Simulation summary

r2SCAN with spin–orbit coupling run on PdRhCo4 (space group F-43m) finished: orbital contribution to the Co magnetic moment with spins oriented along the a axis = 0.066 μ_B, orbital contribution to the Rh magnetic moment with spins oriented along the a axis = 0.059 μ_B, orbital contribution to the Pd magnetic moment with spins oriented along the a axis = 0.024 μ_B
r2SCAN with spin–orbit coupling run on MnAgAuZn (space group F-43m) finished: orbital contribution to the Mn magnetic moment with spins oriented along the a axis = -0.013 μ_B, orbital contribution to the Ag magnetic moment with spins oriented along the a axis = 0.004 μ_B, orbital contribution to the Au magnetic moment with spins oriented along the a axis = 0.028 μ_B
r2SCAN with spin–orbit coupling run on IrCoMn2 (space group I-4m2) finished: Co orbital magnetic moment (spin quantization axis along c) = 0.087 μ_B, orbital contribution to the Co magnetic moment with spins oriented along the a axis = 0.072 μ_B
r2SCAN with spin–orbit coupling run on NiFe2MnN (space group P4/mmm) finished: orbital contribution to the Ni magnetic moment with spins oriented along the a axis = 0.080 μ_B, orbital contribution to the N magnetic moment with spins oriented along the a axis = 0.002 μ_B
r2SCAN with spin–orbit coupling run on MnSrO2Br (space group Cmcm) finished: Mn orbital moment for magnetization along the b axis = -0.017 μ_B
r2SCAN with spin–orbit coupling run on CuCoSr2N (space group P4/mmm) finished: Co orbital magnetic moment (spin quantization axis along c) = 0.033 μ_B, orbital contribution to the Co magnetic moment with spins oriented along the a axis = 0.053 μ_B
r2SCAN with spin–orbit coupling run on Ir2VTi3 (space group P-3m1) finished: Ir orbital magnetic moment (spin quantization axis along c) = 0.010 μ_B
r2SCAN with spin–orbit coupling run on RhCr5 (space group P4/mmm) finished: Rh orbital magnetic moment (spin quantization axis along c) = -0.041 μ_B
r2SCAN with spin–orbit coupling run on SnCo2FeN (space group P4/mmm) finished: orbital contribution to the Co magnetic moment with spins oriented along the a axis = 0.041 μ_B, orbital contribution to the N magnetic moment with spins oriented along the a axis = -0.001 μ_B
r2SCAN with spin–orbit coupling run on Au6CuCr (space group P4/mmm) finished: Cu orbital magnetic moment (spin quantization axis along c) = 0.003 μ_B, orbital contribution to the Cu magnetic moment with spins oriented along the a axis = 0.005 μ_B
r2SCAN with spin–orbit coupling run on Zr2MnFe (space group Fm-3m) finished: orbital contribution to the Zr magnetic moment with spins oriented along the a axis = -0.018 μ_B, orbital contribution to the Mn magnetic moment with spins oriented along the a axis = -0.009 μ_B, orbital contribution to the Fe magnetic moment with spins oriented along the a axis = 0.047 μ_B
r2SCAN with spin–orbit coupling run on Ti2HfTe4 (space group C2/m) finished: Ti orbital moment for magnetization along the b axis = -0.027 μ_B
r2SCAN with spin–orbit coupling run on VTlAsI6 (space group P312) finished: m_orb(V) for M ∥ [120] = 0.009 μ_B, m_orb(I) for M ∥ [120] = 0.002 μ_B
r2SCAN with spin–orbit coupling run on Ga2CoV (space group P4/mmm) finished: orbital contribution to the V magnetic moment with spins oriented along the a axis = -0.005 μ_B, V orbital magnetic moment (spin quantization axis along c) = -0.006 μ_B
r2SCAN with spin–orbit coupling run on VHf3P4 (space group P3m1) finished: orbital contribution to the V magnetic moment with spins oriented along the a axis = -0.018 μ_B
r2SCAN with spin–orbit coupling run on Cs3MnO3 (space group P-1) finished: Mn orbital moment for magnetization along [−0.45 0.80 1] = -0.024 μ_B
r2SCAN with spin–orbit coupling run on Na2AgCrBr6 (space group R3) finished: Ag orbital magnetic moment (spin quantization axis along c) = 0.002 μ_B, Cr orbital magnetic moment (spin quantization axis along c) = 0.008 μ_B, orbital contribution to the Ag magnetic moment with spins oriented along the a axis = 0.002 μ_B, orbital contribution to the Cr magnetic moment with spins oriented along the a axis = 0.010 μ_B
r2SCAN with spin–orbit coupling run on Mn2Co21B6 (space group Fm-3m) finished: orbital contribution to the Mn magnetic moment with spins oriented along the a axis = 0.011 μ_B
r2SCAN with spin–orbit coupling run on PdCrAs (space group Pnma) finished: orbital contribution to the Pd magnetic moment with spins oriented along the a axis = 0.013 μ_B, Pd orbital moment for magnetization along the b axis = 0.014 μ_B
r2SCAN with spin–orbit coupling run on In2PdCo (space group P4/mmm) finished: Co orbital magnetic moment (spin quantization axis along c) = 0.053 μ_B, Pd orbital magnetic moment (spin quantization axis along c) = 0.000 μ_B, orbital contribution to the Co magnetic moment with spins oriented along the a axis = 0.071 μ_B, orbital contribution to the Pd magnetic moment with spins oriented along the a axis = 0.003 μ_B
r2SCAN with spin–orbit coupling run on MoMnBaO6 (space group P312) finished: Mo orbital magnetic moment (spin quantization axis along c) = -0.003 μ_B, m_orb(Mo) for M ∥ [1 −1 0] = -0.001 μ_B
r2SCAN with spin–orbit coupling run on Ga3Co4Zr2 (space group Cmce) finished: orbital contribution to the Zr magnetic moment with spins oriented along the a axis = -0.003 μ_B
r2SCAN with spin–orbit coupling run on CoPd6Cu (space group Fm-3m) finished: orbital contribution to the Co magnetic moment with spins oriented along the a axis = 0.078 μ_B, orbital contribution to the Pd magnetic moment with spins oriented along the a axis = 0.025 μ_B, orbital contribution to the Cu magnetic moment with spins oriented along the a axis = 0.003 μ_B